crystal & symmetry & theory & remark & formation energy from the elements [eV atom⁻¹] \\
\hline
Ca4SbBr5 & Immm & r2SCAN+rVV10 & - & -2.01 \\
monoclinic AlNbO4 & C2/c & DFT (PBE) & doubtful: it includes the strain energy of another functional's geometry & -2.71 \\
orthorhombic KTaS3 & Cmc2_1 & HSEsol & - & -1.23 \\
AgSbI4 & C2/c & r2SCAN+rVV10 & - & -0.33 \\